Simulation summary

Q: What does GGA-PBEsol give for Cl6CoRh (R-3) (remark: doubtful: the run may have ended in a false, metastable or unconverged electronic or spin state)?
A: The cell volume V (hexagonal axes) is 459.6 Å³, the number of formula units Z is 3 and the volume per atom is 19.15 Å³.

Q: What does PBE+D3 give for AsBe2CaP (C2/m)?
A: The volume of the unit cell (Z = 4) is 328.0 Å³ and the volume per atom is 16.40 Å³.

Task: estimate the GGA-PBEsol result for BeCd4SeTe4 (Imm2).
Answer: conventional cell volume (Z = 2) 604.0 Å³ and volume per atom 30.20 Å³

Task: estimate the r2SCAN+rVV10 result for AgF16Li3O8Re4 (Pmm2).
Answer: cell volume V 828.2 Å³ and number of formula units Z 2

Q: What does GGA-PBEsol give for As4Ga3In4P3 (R3m)?
A: The unit cell volume (hexagonal axes) is 1035 Å³, the number of formula units Z is 3 and the volume per atom is 24.64 Å³.

Q: What does GGA-PBEsol give for Co12NbTa2W (I4/mmm)?
A: The cell volume V (32 atoms) is 365.8 Å³.

Q: What does vdW-DF3-opt1 give for WZr4 (P-1)?
A: The unit-cell volume (Z = 1) is 104.1 Å³.

Task: estimate the GGA-PBEsol result for Zr2V3Cr (R-3m).
Answer: volume of the unit cell (hexagonal axes) 280.8 Å³ and number of atoms in the cell 18

Task: estimate the PET-OMat-S (machine-learned potential) result for O5Pb2W (C2/m).
Answer: volume of the conventional unit cell (32 atoms) 604.5 Å³ and volume per atom 18.89 Å³

Q: What does GGA-PBEsol give for InNiPdY (F-43m)?
A: The conventional cell volume (Z = 4) is 283.0 Å³.

Q: What does GGA-PBE give for TbNbO4 (C2/c)?
A: The volume of the unit cell is 306.0 Å³ and the number of formula units Z is 4.

Task: estimate the r2SCAN meta-GGA result for Ag2CeN2 (P-3m1).
Answer: unit cell volume 75.58 Å³ and number of formula units Z 1